r²SCAN gives RuTc in P-6m2 an energy above hull of 15 meV/atom, a cohesive energy of 6.34 eV/atom, a states at Fermi level of 0.83 per eV per atom, an unenhanced Sommerfeld coefficient of 3.88 mJ/(mol K²) and a density of 11.95 g/cm³.
r2SCAN+rVV10 gives InPd4Sb12 in Im-3 an energy above hull of 53 meV/atom, a cohesive energy of 3.39 eV/atom, a states at Fermi level of 0.54 per eV per atom, an unenhanced Sommerfeld coefficient of 21.6 mJ/(mol K²), a density of 7.75 g/cm³ and a formation energy with spin-orbit coupling of -0.215 eV/atom.